DFT results

L1₂-ordered AgPt$_{3}$
functional: LAK
cell volume: 66.53 Å³
number of atoms in the cell: 4

AlGaGeSiAs$_{2}$ in P6$_{3}$mc
functional: r2SCAN+rVV10
cell volume: 265.6 Å³
number of formula units Z: 2

barium calcium antimonide BaCaSb in P4/nmm
functional: PET-OMat-S (machine-learned potential)
cell volume (6 atoms): 227.9 Å³

BaCdO$_{4}$ in P2$_{1}$/c
functional: r2SCANh
cell volume: 178.6 Å³
number of formula units Z: 2

AgAsSe$_{2}$ in P4mm
functional: r2SCAN
cell volume (4 atoms): 90.56 Å³

ZnBeSeTe in P3m1
functional: MACE-MPA-0 (machine-learned potential)
cell volume (Z = 1): 93.25 Å³

Cu-Fe-Co-Sn compound CuFeCoSn$_{2}$ in Pmma
functional: HSE06
remark: doubtful
cell volume: 172.7 Å³
number of formula units Z: 2

scandium aluminum oxide ScAlO$_{3}$ in R3c
functional: LDA
cell volume (hexagonal axes, 30 atoms): 284.6 Å³